With DFT (LDA), we obtain for cubic Laves phase Co2Nb a unit cell volume (Z = 8) of 286.5 Å³.
Calculations on RhCoAs2 in P-3m1 with DFT-PBEsol yield a unit cell volume of 57.90 Å³ and a number of atoms in the cell of 4.
Calculations on Zn5HgS4Te2 in R3 with DFT (r2SCAN) yield a unit cell volume (hexagonal axes, 36 atoms) of 842.8 Å³ and a volume per atom of 23.41 Å³.
Calculations on KCdAs in P4/nmm with DFT-PBEsol yield a unit cell volume of 161.0 Å³, a number of formula units Z of 2 and a volume per atom of 26.84 Å³.
Calculations on TlFr2F4 in I4/mmm with DFT (r2SCAN) yield a unit cell volume (14 atoms) of 339.4 Å³.
Calculations on CoIrMnGe in F-43m with HSE12s yield a unit cell volume (16 atoms) of 218.0 Å³ and a volume per atom of 13.63 Å³.
With DFT (r2SCAN), we obtain for sodium zinc arsenate in I-4 a unit cell volume (Z = 2) of 199.1 Å³.
Calculations on Mg3SeS2 in P-3m1 with DFT (r2SCAN) yield a unit cell volume (Z = 1) of 110.8 Å³.
Calculations on FeLaCa2O6 in R-3 with PET-OMat-S (machine-learned potential) yield a unit cell volume (hexagonal axes) of 409.6 Å³ and a number of formula units Z of 3.
Calculations on caesium hexafluoroosmate(V) in R-3m with MACE-MPA-0 (machine-learned potential) yield a unit cell volume (hexagonal axes) of 499.0 Å³, a number of formula units Z of 3 and a volume per atom of 20.79 Å³.
With DFT (r2SCAN), we obtain for dicopper sulfide in Pn-3m a unit cell volume of 118.1 Å³ and a number of formula units Z of 2.
Calculations on CsAs3O4Cl2 in P1 with r²SCANh yield a unit cell volume of 244.7 Å³ and a number of atoms in the cell of 10.
With SevenNet-l3i5 (machine-learned potential), we obtain for TiSiGe in P2/c a unit cell volume of 180.6 Å³ and a number of formula units Z of 4.
Calculations on Sc2Cd2O5 in P-1 with DFT (r2SCAN) yield a unit cell volume of 466.9 Å³, a number of formula units Z of 4 and a volume per atom of 12.97 Å³.
Calculations on galena (PbS) in Fm-3m with optB86b-vdW yield a unit cell volume of 211.3 Å³, a number of atoms in the cell of 8 and a volume per atom of 26.41 Å³.
Calculations on L12 trinickel aluminide with DFT-PBE yield a unit cell volume (4 atoms) of 45.35 Å³.